Simulation summary

In2Sb4Se9 (P-3c1), (01-13) surface / r2SCAN+rVV10 (remark: perhaps lowered by a distortion) / surface energy: 0.33 J/m2
zircon-type ScVO4 (I4_1/amd, tetragonal), point defect Ti_V / r2SCAN, against HSE06's band edges / defect's donor level, below the conduction-band bottom: 2.94 eV / defect's acceptor level, above the valence-band top: 1.22 eV / defect's deepest level, from the nearer band edge: 1.22 eV / peak of the defect's emission: 2.53 eV / defect's classical barrier to capture: 2.02 eV
tetragonal Rb4CdV5O15Cl (P4, tetragonal) / r²SCAN / largest Pockels coefficient: 4.54 pm/V / largest n3r: 26.1 pm/V / largest n3r over the permittivity along the field: 2.88 pm/V
tetragonal MgGaRhO4 (P4_122, tetragonal) / r²SCAN / vibrational free energy (50 K): 74 meV/atom / vibrational free energy (100 K): 73 meV/atom / vibrational free energy (200 K): 67 meV/atom / vibrational free energy (298 K): 55 meV/atom / vibrational free energy (600 K): -18 meV/atom / vibrational free energy (1000 K): -169 meV/atom
orthorhombic Ir2S3 (Pbcn, orthorhombic) / GGA-PBE / volume: 16.0 Å³/atom
hexagonal BaYZn3GaO7 (P6_3mc, hexagonal), holes / HSE06 with spin–orbit coupling / Seebeck coefficient at 300 K (doping 1e+18 per cm³): 746 μV/K / Seebeck coefficient at 300 K (doping 1e+19 per cm³): 547 μV/K / Seebeck coefficient at 300 K (doping 1e+20 per cm³): 349 μV/K / Seebeck coefficient at 300 K (doping 1e+21 per cm³): 150 μV/K
rhombohedral MgS (R3m, rhombohedral), point defect O_S, Wyck. 3a, frac. coords. 0 0 0.53, most defect-favoring growth limit / r2SCAN with HSE06 band edges / formation energy with Fermi level in mid gap: 1.06 eV
cubic CrAs3 (Im-3, cubic) / HSE / calculated band gap: 0.00 eV
Si36.36O45.45N18.18 glass, point defect H_i / HSE (remark: this method missed its lab check in oxides; a learned potential made the glass; HSE06 spreads holes too much in silica; only 2 of 6 sites gave a value) / standard deviation over sites of the vertical level above valence band (charge -1 to 0): 0.16 eV
stranskiite (CuZn2(AsO4)2) / r2SCAN+U (remark: without scattering by spins) / lattice thermal conductivity along a at 300 K by the Boltzmann equation in r2SCAN+U: 7.33 W/(m K) / lattice thermal conductivity along b at 300 K by the Boltzmann equation in r2SCAN+U: 6.09 W/(m K) / lattice thermal conductivity along c at 300 K by the Boltzmann equation in r2SCAN+U: 4.54 W/(m K) / lattice thermal conductivity in its best direction at 300 K by the Boltzmann equation in r2SCAN+U: 7.63 W/(m K) / mean lattice thermal conductivity with one isotope of each element at 300 K by the Boltzmann equation in r2SCAN+U: 5.86 W/(m K)
trigonal Cu2TaF8 (P-3m1, trigonal) / r2SCAN+U / net magnetic moment: 0.09 μB/atom
GdAg2O4 (C2/c) / r²SCAN / formation energy: -1.47 eV/atom
tetragonal InGeWO6 (P4_2nm, tetragonal), at a temperature of 600 K / r2SCAN+U / lattice thermal conductivity (a): 7.1 W/(m K) / lattice thermal conductivity (b): 7.1 W/(m K) / lattice thermal conductivity (c): 6.8 W/(m K)
(11-21) hexagonal Nd3BeCrS7 surface (P6_3, hexagonal), top layer Nd, then S and 2 S and, on the other side, top layer S, then NdBeS2 / r²SCAN / mean surface energy: 0.69 J/m² / mean tensile surface stress averaged over directions: 0.6 N/m
(1 0 -1) monoclinic LaNb3O9 surface (P2_1/m, monoclinic), top layer La, then 2 O, from the bulk band edges / r²SCAN / surface electron affinity: 3.03 eV
trigonal ordered Sn1.5Si1.5Pb (P3m1, trigonal), (10-10)-plane biaxial strain: +0.5% / r²SCAN / energy relative to the unstrained cell: 0.521 meV/atom / mean in-plane stress, positive in tension: 0.542 GPa
CaZr(BO3)2 (R-3) / r²SCAN / quadrupole coupling size (Zr): 14.5 MHz / highest NQR line (Zr): 4.36 MHz / field gradient Vzz (B): 2.73 ×10²¹ V/m² / field gradient's asymmetry (B): 0.00 / quadrupole coupling size (B): 2.68 MHz / highest NQR line (B): 1.34 MHz
tetragonal YHfNi (P4/nmm, tetragonal) / r²SCAN / permittivity at 633 nm (ε1): 3.4 / permittivity at 633 nm (ε2): 18
tetragonal TiRuRh2 (P4/mmm, tetragonal) / r²SCAN (remark: metallic, and in good metals electrons carry most of the heat) / electronic thermal conductivity by Wiedemann Franz at 300 K: 42 W/(m K) / bulk over shear modulus: 2.06 / longitudinal sound speed: 6.34 km/s / transverse sound speed: 3.44 km/s / mean sound speed: 3.84 km/s / Debye temperature: 475 K / minimum lattice thermal conductivity: 1.3 W/(m K)
nickelaustinite CaNi(AsO4)(OH) / r2SCAN+U / vibrational free energy (50 K): 98 meV/atom / vibrational free energy (100 K): 97 meV/atom / vibrational free energy (200 K): 90 meV/atom / vibrational free energy (298 K): 75 meV/atom / vibrational free energy (600 K): -1 meV/atom / vibrational free energy (1000 K): -155 meV/atom
orthorhombic ordered MgP0.5As1.5 (Cmc2_1, orthorhombic) / GGA-PBEsol (remark: doubtful) / mean electronic relative permittivity: 12.51 / long-wavelength refractive index (mean over directions): 3.537
triclinic Ag2PbNpCl8 (P-1, triclinic) / r2SCAN+U / electrons per atom (filled shells, Np 5f): 3.8 / band centre from the valence band top (filled shells, Np 5f): -1.89 eV / electrons per atom (filled shells, Cl 3p): 5.4 / band centre from the valence band top (filled shells, Cl 3p): -2.77 eV
monoclinic PtGeSeS2 (C2/m, monoclinic), holes / HSE06 with spin–orbit coupling / Seebeck coefficient at 300 K (doping 1e+18 per cm³): 477 μV/K / Seebeck coefficient at 300 K (doping 1e+19 per cm³): 282 μV/K / Seebeck coefficient at 300 K (doping 1e+20 per cm³): 110 μV/K / Seebeck coefficient at 300 K (doping 1e+21 per cm³): 25 μV/K
cubic ZrFe4In (F-43m, cubic) / r²SCAN / bulk modulus: 125 GPa